DFT results

Y2MnAl3 (space group R-3m); r2SCAN meta-GGA; colour CIELAB (L*) 79; colour CIELAB (a*) 1; colour CIELAB (b*) 6; colour CIELAB (C*) 6
Sr3Mg2As4 (space group C2/m); r2SCAN+rVV10; colour CIELAB (L*) 62; colour CIELAB (a*) -1; colour CIELAB (b*) -6; colour CIELAB (C*) 6
Sc4MgCo3 (space group P4/mmm); r2SCAN meta-GGA; colour CIELAB (L*) 74; colour CIELAB (a*) -1; colour CIELAB (b*) -3; colour CIELAB (C*) 3
Y6Mg5Sn (space group Cmmm); r2SCAN meta-GGA; colour CIELAB (L*) 78; colour CIELAB (a*) 2; colour CIELAB (b*) 0.00; colour CIELAB (C*) 2
Ba2Rh2Sn3 (space group C2/m); r2SCAN meta-GGA; colour CIELAB (L*) 73; colour CIELAB (a*) 0.00; colour CIELAB (b*) 1; colour CIELAB (C*) 1
Er2Ni2In (space group P4/mbm); r2SCAN meta-GGA; colour CIELAB (L*) 80; colour CIELAB (a*) 0.00; colour CIELAB (b*) 3; colour CIELAB (C*) 3
BaSrMgAg (space group F-43m); r2SCAN meta-GGA; colour CIELAB (L*) 72; colour CIELAB (a*) -9; colour CIELAB (b*) -12; colour CIELAB (C*) 15
SrPdZn3 (space group Cmcm); r2SCAN meta-GGA; colour CIELAB (L*) 90; colour CIELAB (a*) -1; colour CIELAB (b*) 5; colour CIELAB (C*) 5
BaSr2LaRh (space group P4/mmm); r2SCAN meta-GGA; colour CIELAB (L*) 76; colour CIELAB (a*) 0.00; colour CIELAB (b*) -5; colour CIELAB (C*) 5
Sc4O5 (space group I4/m); r2SCAN meta-GGA; colour CIELAB (L*) 78; colour CIELAB (a*) -4; colour CIELAB (b*) 61; colour CIELAB (C*) 61
NiIr5 (space group Cmmm); r2SCAN meta-GGA; colour CIELAB (L*) 89; colour CIELAB (a*) 0.00; colour CIELAB (b*) 1; colour CIELAB (C*) 1
FePd2Pt (space group P4/mmm); r2SCAN meta-GGA; colour CIELAB (L*) 86; colour CIELAB (a*) 0.00; colour CIELAB (b*) 1; colour CIELAB (C*) 1
Rh2ZnB2 (space group I4/mmm); r2SCAN meta-GGA; colour CIELAB (L*) 72; colour CIELAB (a*) -1; colour CIELAB (b*) -1; colour CIELAB (C*) 1
ScMgRhIn3 (space group Pmma); r2SCAN meta-GGA; colour CIELAB (L*) 81; colour CIELAB (a*) 0.00; colour CIELAB (b*) 2; colour CIELAB (C*) 2
HfZrGe (space group P-62m); r2SCAN meta-GGA; colour CIELAB (L*) 82; colour CIELAB (a*) -8; colour CIELAB (b*) 20; colour CIELAB (C*) 21
LaScAg (space group P4/nmm); r2SCAN meta-GGA; colour CIELAB (L*) 82; colour CIELAB (a*) -3; colour CIELAB (b*) 10; colour CIELAB (C*) 10
Sr2Pt3Zn4 (space group Cmce); r2SCAN meta-GGA; colour CIELAB (L*) 78; colour CIELAB (a*) 3; colour CIELAB (b*) 0.00; colour CIELAB (C*) 3
LaPt3P (space group P4mm); r2SCAN meta-GGA; colour CIELAB (L*) 76; colour CIELAB (a*) 2; colour CIELAB (b*) 3; colour CIELAB (C*) 4
Y4CuPSe2 (space group P2/m); r2SCAN meta-GGA; colour CIELAB (L*) 57; colour CIELAB (a*) 3; colour CIELAB (b*) -9; colour CIELAB (C*) 9
RbCo2As2 (space group I4/mmm); r2SCAN meta-GGA; colour CIELAB (L*) 68; colour CIELAB (a*) 12; colour CIELAB (b*) 2; colour CIELAB (C*) 12
ZrB (space group Pnma); r2SCAN meta-GGA; colour CIELAB (L*) 71; colour CIELAB (a*) 0.00; colour CIELAB (b*) 0.00; colour CIELAB (C*) 0.00
LaCu9Zn2 (space group I41/amd); r2SCAN meta-GGA; colour CIELAB (L*) 83; colour CIELAB (a*) 8; colour CIELAB (b*) 7; colour CIELAB (C*) 11
LaMgAl (space group Imma); r2SCAN meta-GGA; colour CIELAB (L*) 85; colour CIELAB (a*) 0.00; colour CIELAB (b*) 4; colour CIELAB (C*) 4
Ca3Pt8Sb (space group R3m); r2SCAN meta-GGA; colour CIELAB (L*) 79; colour CIELAB (a*) -1; colour CIELAB (b*) 2; colour CIELAB (C*) 2